We ran r2SCAN and r2SCAN+rVV10 on Cu2WSe4 (space group P-42m) (remark: signs depend on the cell's orientation) and found that its r41 is -1.51 pm/V and its r63 is -0.73 pm/V.
We ran r2SCAN+rVV10 on CuLaBaTe2Se (space group Cmcm, no. 63) and found that its average second-order on-site IFC of Ba atoms is 56 N/m, its average second-order on-site IFC of La atoms is 115 N/m, its average second-order on-site IFC of Cu atoms is 37 N/m, its average second-order on-site IFC of Te atoms is 84 N/m and its average second-order on-site IFC of Se atoms is 86 N/m.
We ran r2SCAN+rVV10 shifted to the HSE06 gap on Tm2Tl3SbS6 (space group C2/m, no. 12) and found that its refractive index along the b axis at 589 nm is 3.56, its index of refraction at 589 nm for light polarized 35° from the c-axis is 3.55 and its RI at 589 nm (vibration direction 18° from a) is 3.62.
When RuWTa2 (space group Fm-3m, no. 225) is calculated with DFT-r2SCAN, the unscreened Drude plasma energy is 3.85 eV, the lowest plasmon frequency is 15.90 eV, the solar absorptivity of the opaque material is 38 %, the light transmittance τ_v of a 10 nm layer is 10 % and the ⟨ε_2^inter⟩ (800–2500 nm) is 40.
We ran r2SCAN+rVV10 on CaGe3Br8 (space group R-3m, no. 166) and found that its calcium electric field gradient (V_zz) is 0.46 ×10²¹ V/m², its asymmetry parameter of the electric field gradient at Ca is 0.00, its unsigned quadrupole coupling constant (QCC) of Ca is 0.458 MHz, its highest nuclear quadrupole resonance frequency of calcium is 0.098 MHz, its germanium electric field gradient (V_zz) is 0.79 ×10²¹ V/m² and its asymmetry parameter of the electric field gradient at Ge is 0.09.
When conduction-band electrons in Rb2Se2 (space group P-62m, no. 189) is calculated with HSE06 + SOC, the peak thermoelectric power factor per relaxation time at room temperature is 19 ×10¹⁰ W/(m K² s), the peak thermoelectric power factor per relaxation time at 600 K is 50 ×10¹⁰ W/(m K² s) and the peak thermoelectric power factor per relaxation time at 900 K is 80 ×10¹⁰ W/(m K² s).
When Cu5Sn2S7 (space group C2, no. 5) (+2.4% biaxial strain in the (100) plane) is calculated with CHGNet 0.3.0 (machine-learned potential), the strain energy E_s is 2.508 meV atom⁻¹ and the mean in-plane stress (negative in compression) is 0.877 GPa.
We ran DFT-r2SCAN on antiperovskite Nd3InN (space group Pm-3m) (remark: metallic, and in good metals electrons carry most of the heat) and found that its carrier thermal conductivity at room temperature according to the Wiedemann–Franz law is 24 W m-1 K-1, its bulk/shear modulus ratio is 1.42, its longitudinal wave velocity is 4.62 km s⁻¹, its shear-wave speed c_s is 2.78 km s⁻¹, its v_m is 3.08 km s⁻¹, its Debye temperature is 312 K and its κ_min is 0.66 W m-1 K-1.